Calculated properties

Crystal & Space group & Functional & Oxygen 2p occupation number per atom & Centre of gravity of the occupied O 2p states with respect to the top of the valence band [eV] \\
\hline
La2(SO4)3 & R-3c & r²SCAN & 4.8 & -2.44 \\